Computed values

formula	space group	theory	result
La$_{2}$Zn$_{5}$Sn$_{3}$	P$\bar{4}$m2	DFT-LDA	cell volume 214.1 Å³; number of atoms in the cell 10
HfNb3Mn8	Cm	r2SCAN meta-GGA	cell volume (24 atoms) 359.3 Å³
Li2ZrF6	C2/c	r2SCAN meta-GGA	unit cell volume (36 atoms) 365.4 Å³
MnPd$_{10}$	C2/m	GGA-PBEsol	unit cell volume (Z = 2) 318.0 Å³; volume per atom 14.46 Å³